DFT results

[PET-OMAD-S+D3(BJ) (machine-learned potential)] BaSbAsO6 [P312]: unit cell volume = 130.9 Å³, number of atoms in the cell = 9, volume per atom = 14.54 Å³
[r2SCAN+U] CuMgFeO3 [C2/m]: unit cell volume (Z = 4) = 257.8 Å³, volume per atom = 10.74 Å³